First-principles data

1. K2TiF6 (Fm-3m): r2SCAN meta-GGA electron density of states mass 38 m_e, effective density of conduction states at 300 K 6e+21 per cm³, distance to the next conduction band 0.00 eV, hole mass 7.0 m_e, hole density of states mass 21 m_e, effective density of valence states at 300 K 2.4e+21 per cm³
2. Ba6TeS5 (C2/m, no. 12): r²SCAN+rVV10 electron density of states mass 1.1 m_e, effective density of conduction states at 300 K 2.7e+19 per cm³, distance to the next conduction band 0.47 eV, hole mass 1.1 m_e, hole density of states mass 1.7 m_e, effective density of valence states at 300 K 5.7e+19 per cm³
3. CaB4S7 (Pmn21): r2SCAN meta-GGA electron density of states mass 1.2 m_e, effective density of conduction states at 300 K 3.4e+19 per cm³, distance to the next conduction band 0.25 eV, hole mass 1.9 m_e, hole density of states mass 4.0 m_e, effective density of valence states at 300 K 2e+20 per cm³
4. SmCuTeS (Pbca, no. 61): r2SCAN meta-GGA electron density of states mass 0.31 m_e, effective density of conduction states at 300 K 4.4e+18 per cm³, distance to the next conduction band 0.47 eV, hole mass 0.71 m_e, hole density of states mass 1.0 m_e, effective density of valence states at 300 K 2.7e+19 per cm³
5. InSnF7 (P21/c, no. 14): r2SCAN meta-GGA electron density of states mass 0.43 m_e, effective density of conduction states at 300 K 7e+18 per cm³, distance to the next conduction band 1.82 eV, hole density of states mass 33 m_e, effective density of valence states at 300 K 4.7e+21 per cm³, distance to the next valence band 0.00 eV
6. RbTlB2Cl8 (P-3, no. 147): r²SCAN+rVV10 electron density of states mass 1.3 m_e, effective density of conduction states at 300 K 3.6e+19 per cm³, distance to the next conduction band 0.38 eV, hole mass 4.7 m_e, hole density of states mass 15 m_e, effective density of valence states at 300 K 1.5e+21 per cm³
7. Rb3V2Cl2F5 (I4/mmm, no. 139): r²SCAN+U electron density of states mass 2.2 m_e, effective density of conduction states at 300 K 8.2e+19 per cm³, distance to the next conduction band of its spin 0.04 eV, hole mass 47 m_e, hole density of states mass 42 m_e, effective density of valence states at 300 K 6.9e+21 per cm³
8. WMoTe2Se2 (P-3m1, no. 164): r²SCAN+rVV10 electron density of states mass 1.5 m_e, effective density of conduction states at 300 K 4.8e+19 per cm³, distance to the next conduction band 0.00 eV, hole mass 1.4 m_e, hole density of states mass 2.3 m_e, effective density of valence states at 300 K 8.7e+19 per cm³
9. Ba4LaTiNb3O15 (P3m1, no. 156): r2SCAN meta-GGA electron density of states mass 3.1 m_e, effective density of conduction states at 300 K 1.4e+20 per cm³, distance to the next conduction band 0.00 eV, hole mass 4.9 m_e, hole density of states mass 7.7 m_e, effective density of valence states at 300 K 5.3e+20 per cm³
10. Ba2AcPuO6 (P21/c, no. 14): r2SCAN meta-GGA electron density of states mass 34 m_e, effective density of conduction states at 300 K 4.9e+21 per cm³, distance to the next conduction band of its spin 0.00 eV, hole mass 15 m_e, hole density of states mass 10 m_e, effective density of valence states at 300 K 7.9e+20 per cm³
11. C4H14CaN2O7 (P-1, no. 2): r²SCAN+rVV10 electron density of states mass 4.6 m_e, effective density of conduction states at 300 K 2.5e+20 per cm³, distance to the next conduction band 0.32 eV, hole mass 3.0 m_e, hole density of states mass 5.3 m_e, effective density of valence states at 300 K 3e+20 per cm³
12. trechmannite (AgAsS2): r2SCAN meta-GGA electron density of states mass 6.0 m_e, effective density of conduction states at 300 K 3.7e+20 per cm³, distance to the next conduction band 0.28 eV, hole mass 1.9 m_e, hole density of states mass 7.7 m_e, effective density of valence states at 300 K 5.3e+20 per cm³
13. Rb2NaLiSe2 (Ibam): r²SCAN+rVV10 electron density of states mass 0.27 m_e, effective density of conduction states at 300 K 3.6e+18 per cm³, distance to the next conduction band 0.92 eV, hole mass 1.8 m_e, hole density of states mass 3.0 m_e, effective density of valence states at 300 K 1.3e+20 per cm³
14. Tl3CdPu2S6 (C2/m): r²SCAN+rVV10 electron density of states mass 8.8 m_e, effective density of conduction states at 300 K 6.5e+20 per cm³, distance to the next conduction band of its spin 0.00 eV, hole mass 44 m_e, hole density of states mass 11 m_e, effective density of valence states at 300 K 8.9e+20 per cm³
15. Cs2CuSb (Cmcm, no. 63): r²SCAN+rVV10 electron density of states mass 0.90 m_e, effective density of conduction states at 300 K 2.1e+19 per cm³, distance to the next conduction band 0.40 eV, hole mass 2.3 m_e, hole density of states mass 2.5 m_e, effective density of valence states at 300 K 9.9e+19 per cm³
16. La2SeS2 (Cmc21, no. 36): r²SCAN+rVV10 electron density of states mass 0.44 m_e, effective density of conduction states at 300 K 7.4e+18 per cm³, distance to the next conduction band 0.99 eV, hole mass 0.87 m_e, hole density of states mass 1.5 m_e, effective density of valence states at 300 K 4.4e+19 per cm³
17. La2Ag2O2TeSe (P4mm, no. 99): r2SCAN meta-GGA electron density of states mass 0.31 m_e, effective density of conduction states at 300 K 4.4e+18 per cm³, distance to the next conduction band 0.75 eV, hole mass 0.57 m_e, hole density of states mass 1.8 m_e, effective density of valence states at 300 K 6e+19 per cm³
18. Na2Li2NiF6 (P-31m, no. 162): r²SCAN+U electron density of states mass 20 m_e, effective density of conduction states at 300 K 2.2e+21 per cm³, distance to the next conduction band of its spin 0.00 eV, distance to the conduction bottom of the other spin 0.81 eV, hole mass 49 m_e, hole density of states mass 29 m_e
19. PbUTaS6 (P-31c, no. 163): r²SCAN+rVV10 electron density of states mass 8.6 m_e, effective density of conduction states at 300 K 6.4e+20 per cm³, distance to the next conduction band of its spin 0.00 eV, hole mass 0.46 m_e, hole density of states mass 0.45 m_e, effective density of valence states at 300 K 7.7e+18 per cm³
20. Fr2VSe2S (C2/m): r²SCAN+rVV10 electron density of states mass 6.6 m_e, effective density of conduction states at 300 K 4.3e+20 per cm³, distance to the next conduction band 0.29 eV, hole mass 6.4 m_e, hole density of states mass 8.7 m_e, effective density of valence states at 300 K 6.5e+20 per cm³
21. phosphorus pentasulfide (P-1, no. 2): r²SCAN+rVV10 electron density of states mass 3.4 m_e, effective density of conduction states at 300 K 1.6e+20 per cm³, distance to the next conduction band 0.01 eV, hole mass 3.9 m_e, hole density of states mass 6.4 m_e, effective density of valence states at 300 K 4.1e+20 per cm³
22. Y5AgS8 (I-4): r2SCAN meta-GGA electron density of states mass 1.2 m_e, effective density of conduction states at 300 K 3.4e+19 per cm³, distance to the next conduction band 0.17 eV, hole mass 1.4 m_e, hole density of states mass 3.1 m_e, effective density of valence states at 300 K 1.4e+20 per cm³
23. BaAu2SnS4 (I222, no. 23): r²SCAN+rVV10 electron density of states mass 0.40 m_e, effective density of conduction states at 300 K 6.3e+18 per cm³, distance to the next conduction band 1.28 eV, hole mass 0.56 m_e, hole density of states mass 0.68 m_e, effective density of valence states at 300 K 1.4e+19 per cm³
24. Y2MnGe4O12 (Cmme, no. 67): r²SCAN+U electron density of states mass 0.42 m_e, effective density of conduction states at 300 K 6.7e+18 per cm³, distance to the next conduction band of its spin 1.40 eV, hole mass 26 m_e, hole density of states mass 11 m_e, effective density of valence states at 300 K 9.2e+20 per cm³